Formula; Symmetry; Functional; Result
Ba2 O9 Sr1 Ti3; #25; DFT-PBE; "volume of the conventional unit cell 196.5 Å³; number of atoms in the cell 15; volume per atom 13.10 Å³"
Cl5 Cs2 Ge1 I1; #107; PET-OMat-S (machine-learned potential); unit-cell volume (Z = 2) 641.7 Å³
Mg2 S1 Te1; #156; DFT-r2SCAN; "unit cell volume 111.3 Å³; number of formula units Z 1; volume per atom 27.84 Å³"
Ge3 Ta5; #140; r2SCAN-L; cell volume (Z = 4) 532.5 Å³
C24H30N6O6S4; #2; r2SCAN+rVV10; "volume of the conventional unit cell 688.1 Å³; number of formula units Z 1"
Ni1 Sc3 Si3; #12; DFT-PBEsol; unit cell volume (28 atoms) 456.4 Å³
Ba4 Bi1 O6; #167; MACE-MPA-0 (machine-learned potential); "unit-cell volume (hexagonal axes) 1309 Å³; number of atoms in the cell 66"
Rh2PtIn; I4/mmm; DFT-r2SCAN; "volume of the unit cell (Z = 2) 123.8 Å³; volume per atom 15.48 Å³"
Al2 Cu1 Rh1; #225; WC; "volume of the unit cell 210.1 Å³; number of formula units Z 4; volume per atom 13.13 Å³"
H1 In1 Se1; #2; rVV10; "cell volume (6 atoms) 143.3 Å³; volume per atom 23.88 Å³"
Ca2 O6 Sn1 Zr1; #225; rigid-ion Morse (force field); "unit cell volume 539.2 Å³; number of formula units Z 4; volume per atom 13.48 Å³"
TlAu3Se2; R-3m; r2SCAN+rVV10; "unit cell volume (hexagonal axes) 515.3 Å³; number of atoms in the cell 18; volume per atom 28.63 Å³"
Ga1 N3 Y2; #62; DFT-r2SCAN; "cell volume V 311.0 Å³; number of atoms in the cell 24; volume per atom 12.96 Å³"
As1 Li2 Rb1; #160; PET-OMat-S (machine-learned potential); unit-cell volume (hexagonal axes, 12 atoms) 333.1 Å³
NiPtCu12; P-1; DFT-HSE06; "unit cell volume 169.6 Å³; number of atoms in the cell 14; volume per atom 12.12 Å³"
Cu6SeS3; R3; DFT-PBEsol; unit cell volume (hexagonal axes, 30 atoms) 448.3 Å³